Simulation summary

formula	symmetry	theory	result
InGaAl₈As₄Sb₆	Pm, #6	PET-MAD-S 1.6 (machine-learned potential)	conventional cell volume 544.4 Å³; number of formula units Z 1
pyrochlore Tm₂Sn₂O₇	-	DFT (r2SCAN)	conventional cell volume 1092 Å³; number of formula units Z 8
tetragonal SrTiO₃	-	DFT (LDA)	conventional cell volume (20 atoms) 230.1 Å³
WN	Pnma, #62	OFR2	conventional cell volume (Z = 4) 81.09 Å³